We ran HSE06 + SOC on n-type carriers in barium zinc pyrophosphate [#2] and found that its Seebeck coefficient α for a doping density of 1e+18/cm³ at 900 K is -555 μV K⁻¹, its Seebeck coefficient α for a doping density of 1e+19/cm³ at 900 K is -358 μV K⁻¹ and its Seebeck coefficient α for a doping density of 1e+20/cm³ at 900 K is -174 μV K⁻¹.

We ran r2SCAN + SOC on holes in TiP2O6F2 [P-3m1] and found that its Seebeck coefficient α for a doping density of 1e+18/cm³ at 900 K is 740 μV K⁻¹, its Seebeck coefficient α for a doping density of 1e+19/cm³ at 900 K is 542 μV K⁻¹, its Seebeck coefficient α for a doping density of 1e+20/cm³ at 900 K is 343 μV K⁻¹ and its Seebeck coefficient α for a doping density of 1e+21/cm³ at 900 K is 149 μV K⁻¹.

We ran r2SCAN + SOC on holes in Ba2Ta2O7 [C2/m] and found that its Seebeck coefficient α for a doping density of 1e+18/cm³ at 900 K is 836 μV K⁻¹, its Seebeck coefficient α for a doping density of 1e+19/cm³ at 900 K is 638 μV K⁻¹, its Seebeck coefficient α for a doping density of 1e+20/cm³ at 900 K is 440 μV K⁻¹ and its Seebeck coefficient α for a doping density of 1e+21/cm³ at 900 K is 243 μV K⁻¹.

We ran r2SCAN + SOC on n-type carriers in ottemannite tin sesquisulfide (remark: The undoped crystal's own electrons and holes change the coefficient by 10 μV/K or more up to 10¹⁹ per cm³ at 900 K, and the second set's often at heavier doping and lower temperature too. Those values hang on the gap, and on giving electrons and holes the same relaxation time. r2SCAN usually makes a gap too narrow. HSE06 gives these bands a gap of 1.23 eV) and found that its Seebeck coefficient α for a doping density of 1e+18/cm³ at 900 K is -285 μV K⁻¹, its Seebeck coefficient α for a doping density of 1e+19/cm³ at 900 K is -491 μV K⁻¹, its Seebeck coefficient α for a doping density of 1e+20/cm³ at 900 K is -316 μV K⁻¹ and its Seebeck coefficient α for a doping density of 1e+21/cm³ at 900 K is -119 μV K⁻¹.

When positive charge carriers (holes) in Al(TeO3)F [#14] is calculated with HSE06 + SOC, the Seebeck coefficient α for a doping density of 1e+18/cm³ at 900 K is 772 μV K⁻¹, the Seebeck coefficient α for a doping density of 1e+19/cm³ at 900 K is 574 μV K⁻¹, the Seebeck coefficient α for a doping density of 1e+20/cm³ at 900 K is 376 μV K⁻¹ and the Seebeck coefficient α for a doping density of 1e+21/cm³ at 900 K is 187 μV K⁻¹.

When n-type carriers in stannous oxide [#31] is calculated with HSE06 + SOC, the Seebeck coefficient α for a doping density of 1e+18/cm³ at 900 K is -580 μV K⁻¹, the Seebeck coefficient α for a doping density of 1e+19/cm³ at 900 K is -385 μV K⁻¹, the Seebeck coefficient α for a doping density of 1e+20/cm³ at 900 K is -215 μV K⁻¹ and the Seebeck coefficient α for a doping density of 1e+21/cm³ at 900 K is -106 μV K⁻¹.

We ran HSE06 hybrid DFT on positive charge carriers (holes) in LiDyO2 [#62] and found that its Seebeck coefficient α for a doping density of 1e+18/cm³ at 900 K is 891 μV K⁻¹, its Seebeck coefficient α for a doping density of 1e+19/cm³ at 900 K is 693 μV K⁻¹, its Seebeck coefficient α for a doping density of 1e+20/cm³ at 900 K is 495 μV K⁻¹ and its Seebeck coefficient α for a doping density of 1e+21/cm³ at 900 K is 297 μV K⁻¹.

When electrons in Zn2Si2SbAs3 [C2] is calculated with HSE06 + SOC, the Seebeck coefficient α for a doping density of 1e+18/cm³ at 900 K is -574 μV K⁻¹, the Seebeck coefficient α for a doping density of 1e+19/cm³ at 900 K is -385 μV K⁻¹, the Seebeck coefficient α for a doping density of 1e+20/cm³ at 900 K is -234 μV K⁻¹ and the Seebeck coefficient α for a doping density of 1e+21/cm³ at 900 K is -115 μV K⁻¹.

When positive charge carriers (holes) in BiInSe3 [#36] is calculated with r2SCAN + SOC (remark: The undoped crystal's own electrons and holes change the coefficient by 10 μV/K or more up to 10¹⁸ per cm³ at 900 K, and the second set's often at heavier doping and lower temperature too. Those values hang on the gap, and on giving electrons and holes the same relaxation time. r2SCAN usually makes a gap too narrow. HSE06 gives these bands a gap of 1.15 eV), the Seebeck coefficient α for a doping density of 1e+18/cm³ at 900 K is 564 μV K⁻¹, the Seebeck coefficient α for a doping density of 1e+19/cm³ at 900 K is 514 μV K⁻¹, the Seebeck coefficient α for a doping density of 1e+20/cm³ at 900 K is 321 μV K⁻¹ and the Seebeck coefficient α for a doping density of 1e+21/cm³ at 900 K is 139 μV K⁻¹.

We ran r2SCAN + SOC on positive charge carriers (holes) in La3BiO7 [#63] and found that its Seebeck coefficient α for a doping density of 1e+18/cm³ at 900 K is 762 μV K⁻¹, its Seebeck coefficient α for a doping density of 1e+19/cm³ at 900 K is 564 μV K⁻¹, its Seebeck coefficient α for a doping density of 1e+20/cm³ at 900 K is 366 μV K⁻¹ and its Seebeck coefficient α for a doping density of 1e+21/cm³ at 900 K is 176 μV K⁻¹.

We ran HSE06 + SOC on n-type carriers in silicon pyrophosphate [#14] and found that its Seebeck coefficient α for a doping density of 1e+18/cm³ at 900 K is -546 μV K⁻¹, its Seebeck coefficient α for a doping density of 1e+19/cm³ at 900 K is -350 μV K⁻¹ and its Seebeck coefficient α for a doping density of 1e+20/cm³ at 900 K is -166 μV K⁻¹.